Computed values

Rb2AgNbS4 in Fddd, electrons by HSE06 + spin-orbit coupling -> thermopower at 900 K for a doping level of 1e+18 cm⁻³ -789 uV/K, thermopower at 900 K for a doping level of 1e+19 cm⁻³ -590 uV/K, thermopower at 900 K for a doping level of 1e+20 cm⁻³ -392 uV/K, thermopower at 900 K for a doping level of 1e+21 cm⁻³ -192 uV/K
Ca₅Si₂N₆ in No. 15, CB electrons by r²SCAN + spin-orbit coupling -> thermopower at 900 K for a doping level of 1e+18 cm⁻³ -628 uV/K, thermopower at 900 K for a doping level of 1e+19 cm⁻³ -432 uV/K, thermopower at 900 K for a doping level of 1e+20 cm⁻³ -251 uV/K, thermopower at 900 K for a doping level of 1e+21 cm⁻³ -106 uV/K
bismuth aluminum oxide (BiAlO₃) in No. 26, free holes by HSE06 + spin-orbit coupling -> thermopower at 900 K for a doping level of 1e+18 cm⁻³ 647 uV/K, thermopower at 900 K for a doping level of 1e+19 cm⁻³ 450 uV/K, thermopower at 900 K for a doping level of 1e+20 cm⁻³ 267 uV/K, thermopower at 900 K for a doping level of 1e+21 cm⁻³ 147 uV/K
cadmium zinc sulfide (CdZn₂S₃) in No. 9, CB electrons by HSE06 + spin-orbit coupling -> thermopower at 900 K for a doping level of 1e+18 cm⁻³ -428 uV/K, thermopower at 900 K for a doping level of 1e+19 cm⁻³ -237 uV/K, thermopower at 900 K for a doping level of 1e+20 cm⁻³ -86 uV/K
tetragonal scheelite BiVO₄, CB electrons by HSE06 + spin-orbit coupling -> thermopower at 900 K for a doping level of 1e+18 cm⁻³ -789 uV/K, thermopower at 900 K for a doping level of 1e+19 cm⁻³ -590 uV/K, thermopower at 900 K for a doping level of 1e+20 cm⁻³ -392 uV/K, thermopower at 900 K for a doping level of 1e+21 cm⁻³ -196 uV/K
thallium vanadium oxide (TlVO₃) in No. 57, CB electrons by HSE06 + spin-orbit coupling -> thermopower at 900 K for a doping level of 1e+18 cm⁻³ -826 uV/K, thermopower at 900 K for a doping level of 1e+19 cm⁻³ -628 uV/K, thermopower at 900 K for a doping level of 1e+20 cm⁻³ -430 uV/K, thermopower at 900 K for a doping level of 1e+21 cm⁻³ -232 uV/K
Bi₃SbSe₆ in No. 11, CB electrons by r²SCAN + spin-orbit coupling (remark: The undoped crystal's own electrons and holes change the coefficient by 10 μV/K or more up to 10¹⁸ per cm³ at 600 K and up to 10¹⁹ at 900 K, and the second set's often at heavier doping and lower temperature too. Those values hang on the gap, and on giving electrons and holes the same relaxation time. r2SCAN usually makes a gap too narrow. HSE06 gives these bands a gap of 0.86 eV) -> thermopower at 900 K for a doping level of 1e+18 cm⁻³ -270 uV/K, thermopower at 900 K for a doping level of 1e+19 cm⁻³ -347 uV/K, thermopower at 900 K for a doping level of 1e+20 cm⁻³ -200 uV/K, thermopower at 900 K for a doping level of 1e+21 cm⁻³ -65 uV/K
YPSe₄ in No. 2, free holes by r²SCAN + spin-orbit coupling -> thermopower at 900 K for a doping level of 1e+18 cm⁻³ 742 uV/K, thermopower at 900 K for a doping level of 1e+19 cm⁻³ 549 uV/K, thermopower at 900 K for a doping level of 1e+20 cm⁻³ 351 uV/K, thermopower at 900 K for a doping level of 1e+21 cm⁻³ 156 uV/K